## NbWCr4 in F-43m
DFT (r2SCAN) results
real part of the dielectric constant at a wavelength of 633 nm: 11
imaginary relative permittivity (2nk) at 633 nm: 44

## Rb3Ta(O2)4 in I-42m
DFT (r2SCAN) results
mean on-site force constant Φii of Rb: 41 N/m
mean on-site force constant Φii of Ta: 722 N/m
mean on-site force constant Φii of O: 220 N/m

## MgVN2 in R-3m
r2SCAN+D3(BJ)-ATM results
magnetization M: 0.2 μB/atom

## Ba2MgBi2 in Cmc2_1, holes
r2SCAN+SOC results
remark: The undoped crystal's own electrons and holes change the coefficient by 10 μV/K or more up to 10¹⁸ per cm³ at 600 K and up to 10¹⁹ at 900 K, and the second set's often at heavier doping and lower temperature too. Those values hang on the gap, and on giving electrons and holes the same relaxation time. r2SCAN usually makes a gap too narrow. HSE06 gives these bands a gap of 0.47 eV
maximum power factor divided by relaxation time at 300 K with a Seebeck coefficient magnitude of at least 100 μV/K: 4.5 ×10¹⁰ W/(m K² s)

## Na2Ni(SeO4)2·2H2O in P-1
r2SCAN+U and HSE06 results
highest infrared-active longitudinal optical mode frequency: 3474 1/cm

## Hf2InN in P6_3/mmc, +2% biaxial strain in the (11-20) plane
optB88-vdW results
calculated bandgap energy: 0.0 eV

## Nb2O5 in P21/m
r2SCAN+rVV10 and r2SCAN results
wavenumber of the most intense infrared band: 478 1/cm
intensity of the strongest IR band: 2829 km/mol
total integrated IR intensity: 10847 km/mol
highest infrared-active longitudinal optical mode frequency: 1025 1/cm

## SbSI in P3m1
HSE06+D3 results
a: 4.025 Å
unit-cell parameter c: 6.709 Å
volumetric mass density: 4.952 g/cm³
average nearest-neighbor distance ⟨dNN⟩: 2.820 Å
measured: SbSI (phase not stated): density 5.23 g/cm³

## Ag3Sn(001)/MgO(100) junction
r2SCAN+rVV10 results
smallest cross-interface atomic separation: 2.48 Å
interface dipole (ID): 1.30 eV

## C15H20O4S in P-1
r2SCAN+rVV10 results
average QTAIM charge of C: 0.03 e
average QTAIM charge of H: 0.10 e
average QTAIM charge of O: -1.28 e
average QTAIM charge of S: 2.56 e

## Ag2GeTe2Se in Cmc2_1
HSE06+SOC results
undoped c-axis Seebeck coefficient at 300 K: -712 μV/K
undoped c-axis Seebeck coefficient at 600 K: -343 μV/K
undoped c-axis Seebeck coefficient at 900 K: -214 μV/K

## Pd3PtZn6 in P2_1/m
DFT (r2SCAN) results
⟨V_Bader⟩(Pd): 17.0 Å^3
⟨V_Bader⟩(Pt): 19.0 Å^3
⟨V_Bader⟩(Zn): 11.8 Å^3

## ScWN3 in R3c, W-on-N antisite
hybrid DFT (HSE06) results
E(0/+1) - E_VBM: 2.44 eV
E_CBM - E(0/+1): 0.00 eV

## La3Zn2 in I4/mmm
DFT (r2SCAN) results
d ln μ/d ln V of the magnetic moment μ: 1.70
hydrostatic bulk modulus: 37.8 GPa

## HfNiGe in P4/nmm
optB88-vdW results
E_form: -0.7 eV per atom

## Zr6BSi2 in P-62m
DFT (PBEsol) results
bulk modulus: 136 GPa

## hexagonal ZIS in P-3m1
r2SCAN+rVV10 results
magnetization M: 0.0 μB/atom

## LuAuAl in P-62m
DFT (r2SCAN) results
unscreened Drude plasma energy: 4.03 eV
minimum unscreened plasma energy over polarizations: 3.43 eV
lowest plasmon frequency: 14.97 eV
−ε′/ε″ (633 nm): 0.10
solar absorptance of an opaque sample: 43 %
visible transmittance T_vis at a film thickness of 10 nm: 24 %

## Sr2W3O10 in C2/m
r2SCAN+U results
conduction-band density-of-states effective mass: 2.2 m₀
conduction band effective density of states Nc at 300 K: 8e+19 cm^-3
separation between the lowest conduction band and the next one of the same spin: 0.14 eV
mh: 2.1 m₀
hole density-of-states effective mass: 5.7 m₀
300 K effective density of valence-band states NV: 3.4e+20 cm^-3

## KB21H18 in C2
DFT (r2SCAN) results
remark: signs depend on the cell's orientation
piezoelectric coefficient e34: -0.03 C/m²
piezoelectric coefficient e36: 0.00 C/m²

## Ru2Nb3O10 in P42/mnm, (103) surface
DFT (r2SCAN) results
E_surf: 1.4 J m⁻²

## Y4PtS2 in Cmcm
DFT (r2SCAN) results
Vzz(S): -0.23 ×10²¹ V/m²
EFG asymmetry parameter η at the S site: 0.08
magnitude of the S quadrupole coupling constant: 0.393 MHz
highest S NQR frequency: 0.197 MHz

## YMn7O12 in Im-3
hybrid DFT (HSE06) results
calculated bandgap energy: 0.0 eV

## C16H10BrNO4 in P-1
hybrid DFT (HSE06) results
calculated bandgap energy: 2.7 eV